Calculated properties

crystal  space group  theory  film extinction coefficient at 193 nm  index of refraction of the film at 193 nm
monoclinic SnIn3ZnN5  No. 4  r2SCAN+rVV10 with the gap of HSE06, with independent particles  1.19  2.21
monoclinic HfGeS4  No. 12  r2SCAN with the gap of HSE06, with independent particles  1.05  2.56